Q: What does r2SCAN give for Co6AlSi (space group P4/mmm)?
A: The distance to the convex hull is 18 meV/atom, the cohesion energy is 4.82 eV/atom, the DOS at the Fermi level is 0.41 per eV per atom, the bare Sommerfeld coefficient is 7.76 mJ/(mol K²) and the mass per unit volume is 7.73 g/cc.

Task: estimate the r2SCAN result for Ti2CuGa3 (space group Cm).
Answer: distance to the convex hull 27 meV/atom, cohesion energy 4.04 eV/atom, DOS at the Fermi level 0.34 per eV per atom, bare Sommerfeld coefficient 4.80 mJ/(mol K²) and mass per unit volume 6.86 g/cc

Task: estimate the r2SCAN result for NbRh4Zn3 (space group P4/mmm).
Answer: distance to the convex hull 0.0 meV/atom, cohesion energy 4.67 eV/atom, DOS at the Fermi level 0.24 per eV per atom, bare Sommerfeld coefficient 4.64 mJ/(mol K²) and mass per unit volume 10.47 g/cc

Q: What does r2SCAN give for Fe2CoAuN (space group P4/mmm)?
A: The distance to the convex hull is 89 meV/atom, the cohesion energy is 4.51 eV/atom, the DOS at the Fermi level is 0.68 per eV per atom, the bare Sommerfeld coefficient is 8.05 mJ/(mol K²), the mass per unit volume is 10.95 g/cc and the SOC-corrected formation energy is -0.069 eV/atom.

Task: estimate the r2SCAN+rVV10 result for NbWS4 (space group Pm).
Answer: distance to the convex hull 14 meV/atom, cohesion energy 5.64 eV/atom, DOS at the Fermi level 0.36 per eV per atom, bare Sommerfeld coefficient 5.10 mJ/(mol K²), mass per unit volume 6.00 g/cc and SOC-corrected formation energy -1.048 eV/atom

Task: estimate the r2SCAN+rVV10 result for Th2AsI2 (space group P-3m1).
Answer: distance to the convex hull 0.0 meV/atom, cohesion energy 5.15 eV/atom, DOS at the Fermi level 0.44 per eV per atom, bare Sommerfeld coefficient 5.15 mJ/(mol K²), mass per unit volume 7.76 g/cc and SOC-corrected formation energy -1.408 eV/atom

Q: What does r2SCAN+U give for Ba4Cu6F19 (space group I23)?
A: The distance to the convex hull is 25 meV/atom, the DOS at the Fermi level is 0.24 per eV per atom, the bare Sommerfeld coefficient is 16.5 mJ/(mol K²) and the mass per unit volume is 5.15 g/cc.

Q: What does r2SCAN give for Hf6PtBi2 (space group P-62m)?
A: The distance to the convex hull is 0.0 meV/atom, the cohesion energy is 5.83 eV/atom, the DOS at the Fermi level is 0.50 per eV per atom, the bare Sommerfeld coefficient is 10.62 mJ/(mol K²), the mass per unit volume is 14.15 g/cc and the SOC-corrected formation energy is -0.431 eV/atom.